Simulation summary

At the r2SCAN+U shifted to the HSE06 gap level, K2NiMo2O8 (No. 64) shows an onset of direct absorption at 1 per μm of 4.78 eV, a calculated onset above band gap of 0.01 eV, an onset of direct absorption at 10 per μm of 4.96 eV, a direct absorption at 589 nm of 0.00 per μm and an efficiency of an ideal solar cell 0.5 μm thick by direct absorption of 0.0 %.
At the r2SCAN shifted to the HSE06 gap level, Na6SeO6 (No. 148) shows an onset of direct absorption at 1 per μm of 3.66 eV, a calculated onset above band gap of 0.60 eV, an onset of direct absorption at 10 per μm of 4.20 eV, a direct absorption at 589 nm of 0.00 per μm and an efficiency of an ideal solar cell 0.5 μm thick by direct absorption of 0.9 %.
According to r2SCAN shifted to the HSE06 gap, KNa2NpO4 (No. 69) has an onset of direct absorption at 1 per μm of 3.32 eV, a calculated onset above band gap of 0.01 eV, an onset of direct absorption at 10 per μm of 3.33 eV, a direct absorption at 589 nm of 0.00 per μm and an efficiency of an ideal solar cell 0.5 μm thick by direct absorption of 2.1 %.
According to r2SCAN+U+rVV10 shifted to the HSE06 gap, KMnPuBr6 (No. 163) has an onset of direct absorption at 1 per μm of 5.24 eV, a calculated onset above band gap of 1.85 eV, an onset of direct absorption at 10 per μm of 5.57 eV, a direct absorption at 589 nm of 0.00 per μm and an efficiency of an ideal solar cell 0.5 μm thick by direct absorption of 0.3 %.
At the r2SCAN shifted to the HSE06 gap level, dilithium chromate (No. 148) shows an onset of direct absorption at 1 per μm of 4.44 eV, a calculated onset above band gap of 0.04 eV, an onset of direct absorption at 10 per μm of 4.50 eV, a direct absorption at 589 nm of 0.00 per μm and an efficiency of an ideal solar cell 0.5 μm thick by direct absorption of 0.0 %.
At the r2SCAN+rVV10 shifted to the HSE06 gap level, SmHIBr (No. 160) (remark: 4f levels left out) shows an onset of direct absorption at 1 per μm of 4.28 eV, a calculated onset above band gap of 0.21 eV, an onset of direct absorption at 10 per μm of 4.34 eV, a direct absorption at 589 nm of 0.00 per μm and an efficiency of an ideal solar cell 0.5 μm thick by direct absorption of 0.0 %.
According to r2SCAN shifted to the HSE06 gap+SOC, CaYbBr4 (No. 12) has an onset of direct absorption at 1 per μm of 2.80 eV, a calculated onset above band gap of 0.01 eV, an onset of direct absorption at 10 per μm of 3.04 eV, a direct absorption at 589 nm of 0.00 per μm and an efficiency of an ideal solar cell 0.5 μm thick by direct absorption of 7.0 %.
According to r2SCAN+U shifted to the HSE06 gap, FeCrF6 (No. 148) has an onset of direct absorption at 1 per μm of 3.95 eV, a calculated onset above band gap of 0.07 eV, an onset of direct absorption at 10 per μm of 4.05 eV, a direct absorption at 589 nm of 0.00 per μm and an efficiency of an ideal solar cell 0.5 μm thick by direct absorption of 0.1 %.